DFT results

Crystal; Symmetry; Method; Result
Nb2PtGa; P4/mmm; r²SCAN; D(EF) 0.73 per eV per atom
Tl5S2Br; I4/mcm; r2SCAN+rVV10; "energy above the hull (EAH) 13 meV/atom; atomization energy per atom 2.97 eV/atom; ρ_calc 8.45 g/cm³; ΔHf (incl. SOC) -0.465 eV/atom"